Computed values

r²SCAN run on Pd9Au2Bi [P4/mmm] finished: states at Fermi level with spin-orbit coupling = 0.76 per eV per atom
r²SCAN run on Nb8Ir [Fmmm] finished: states at Fermi level with spin-orbit coupling = 0.81 per eV per atom, cohesive energy with spin-orbit coupling = 6.57 eV/atom
r2SCAN+rVV10 run on Ba4Bi5As2 [P2/m] finished: states at Fermi level with spin-orbit coupling = 0.30 per eV per atom
r²SCAN run on Au7Zn3Ga [C2/m] finished: states at Fermi level with spin-orbit coupling = 0.27 per eV per atom
r2SCAN+rVV10 run on AgAuSbTe3 [P2_1/m] finished: states at Fermi level with spin-orbit coupling = 0.38 per eV per atom
r²SCAN run on Sc4RhAu3 [Pmmm] finished: states at Fermi level with spin-orbit coupling = 0.68 per eV per atom
r²SCAN run on MgPd3Pt6 [P2_1/m] finished: states at Fermi level with spin-orbit coupling = 1.17 per eV per atom
r²SCAN run on Ti3Zn2Sn [Cmmm] finished: states at Fermi level with spin-orbit coupling = 0.24 per eV per atom
r²SCAN run on Ta6WAl [Pm-3] finished: states at Fermi level with spin-orbit coupling = 0.86 per eV per atom, cohesive energy with spin-orbit coupling = 7.14 eV/atom
r2SCAN+rVV10 run on La3CBi [Pm-3m] finished: states at Fermi level with spin-orbit coupling = 0.73 per eV per atom
r²SCAN run on AgCrUS4 [Imma] finished: states at Fermi level with spin-orbit coupling = 0.09 per eV per atom
r²SCAN run on Li3U3VSe8 [R-3m] finished: states at Fermi level with spin-orbit coupling = 0.28 per eV per atom
r²SCAN run on TlEuOs2O8 [C2/c] finished: states at Fermi level with spin-orbit coupling = 0.45 per eV per atom
r2SCAN+rVV10 run on NaSn5Br12 [C2/m] finished: states at Fermi level with spin-orbit coupling = 0.45 per eV per atom
r²SCAN run on RhSn [P6/mmm] finished: states at Fermi level with spin-orbit coupling = 0.28 per eV per atom
r²SCAN run on Li3Au4Al [I4/mmm] finished: states at Fermi level with spin-orbit coupling = 0.24 per eV per atom
r²SCAN run on Pd5Au6In [Cmmm] finished: states at Fermi level with spin-orbit coupling = 0.40 per eV per atom
r²SCAN run on TaVSb4 [Cm] finished: states at Fermi level with spin-orbit coupling = 0.15 per eV per atom
r2SCAN+rVV10 run on BaInBi2 [P4/mmm] finished: states at Fermi level with spin-orbit coupling = 0.34 per eV per atom
r²SCAN run on Ta4Ga2CN [P-3m1] finished: states at Fermi level with spin-orbit coupling = 0.31 per eV per atom